Calculated properties

When PbTa₂O₆ (lead metatantalate) in P3̄1m, #162 is calculated with PBEsol (remark: without LO-TO splitting), the highest phonon wavenumber at q = 0 (without LO–TO splitting) is 751 1/cm.

When intermetallic TiNiCuAl in F4̄3m, #216 (+1% (001) biaxial strain) is calculated with PBEsol (remark: without LO-TO splitting), the highest phonon wavenumber at q = 0 (without LO–TO splitting) is 320 1/cm.